| formula | space group | theory | result |
|---|---|---|---|
| cubic Laves phase Al2La | Fd-3m | r2SCAN meta-GGA | unit cell volume 536.4 Å³; number of formula units Z 8; volume per atom 22.35 Å³ |
| PbHg3S3Te | R3m | GGA-PBEsol | unit cell volume (hexagonal axes) 701.6 Å³; number of formula units Z 3; volume per atom 29.23 Å³ |
| defect chalcopyrite CdIn2Se4 | - | r2SCAN+rVV10 | unit cell volume 399.8 Å³; number of formula units Z 2 |
| Co3OsGa | Cm | optPBE-vdW | unit cell volume (Z = 2) 120.1 Å³; volume per atom 12.01 Å³ |
| Sn4PbGeS2Te4 | Cm | SOGGA | unit cell volume (24 atoms) 660.7 Å³ |
| AuCoS2 | P63/mmc | MACE-MPA-0 (machine-learned potential) | unit cell volume (Z = 2) 137.5 Å³ |
| LiTbTe2 | I41/amd | r2SCAN+rVV10 | unit cell volume 462.1 Å³; number of formula units Z 4 |
| PtAl4Ge5 | Pmma | r2SCAN meta-GGA | unit cell volume 830.8 Å³; number of formula units Z 4 |
| Ba2AgP | Fm-3m | HSE06 hybrid DFT | unit cell volume 501.8 Å³; number of formula units Z 4 |
| CaNb6O16 | Amm2 | r2SCANh | unit cell volume 578.7 Å³; number of atoms in the cell 46 |
| Ti3N2Cl2 | R-3m | r2SCAN meta-GGA | unit cell volume (hexagonal axes) 292.9 Å³; number of formula units Z 3 |
| SrCaAgSb | F-43m | AM05 | unit cell volume (16 atoms) 450.0 Å³ |
| Ba3Ta2Se9 | P21/c | r2SCAN+D3 | unit cell volume 1595 Å³; number of formula units Z 4 |
| ZnMn2S3 | Cm | r2SCAN+rVV10 | unit cell volume (12 atoms) 236.3 Å³ |
| 1T-TiS2 | P-3m1 | HSE06+D3(BJ) | unit cell volume 53.00 Å³; number of atoms in the cell 3; volume per atom 17.67 Å³ |
| LuAl23B48 | R-3m | r2SCAN meta-GGA | unit cell volume (hexagonal axes, 216 atoms) 1855 Å³; volume per atom 8.590 Å³ |
| CoPdCuSn | P3m1 | MACE-MPA-0 (machine-learned potential) | unit cell volume 67.73 Å³; number of formula units Z 1 |
| TiIr4Cu | F-43m | DFT-LDA | unit cell volume (24 atoms) 361.4 Å³; volume per atom 15.06 Å³ |
| Ba3BiRh2O9 | P-3m1 | r2SCAN meta-GGA | unit cell volume (15 atoms) 213.9 Å³ |
| Ti3W2Al | P4/mmm | WC | unit cell volume 95.07 Å³; number of formula units Z 1 |
| AgRhCuSi | F-43m | r2SCAN-L | unit cell volume (16 atoms) 220.7 Å³ |
| NbRh2Al3 | P4/mmm | HSE06 hybrid DFT | unit cell volume 85.33 Å³; number of formula units Z 1 |
| SrWO4 | Cmc21 | GGA-PBEsol | unit cell volume 320.4 Å³; number of formula units Z 4 |
| L12 Fe3Ge | - | MACE-MPA-0 (machine-learned potential) | unit cell volume (Z = 1) 48.81 Å³ |